Q: What does r²SCAN+U+rVV10 give for Cr(NH3)2F3 (space group C2/m)?
A: The magnetic transition temperature from mean-field theory (MFT) is 64 K and the TCW is -64 K.

Task: estimate the HISS+SOC result for the (001) face of LiCdBO3 (lithium cadmium borate) (space group P-1) (thickness t = 16.5 Å).
Answer: calculated electronic band gap 5.16 eV

Task: estimate the r2SCAN result for SrBi2O6 (strontium bismuth oxide) (space group P63/mcm).
Answer: occupation n_6s per Bi atom 1.0, Bi 6s-band center vs. VBM (occupied states) -8.35 eV, occupation n_6p per Bi atom 1.1, Bi 6p-band center vs. VBM (occupied states) -3.51 eV, occupation n_2p per O atom 5.0 and O 2p-band center vs. VBM (occupied states) -1.60 eV

Task: estimate the r²SCAN+rVV10 result for YSbSe3 (space group Pnma).
Answer: modulus of elasticity in shear 23 GPa and Young's modulus of elasticity 58 GPa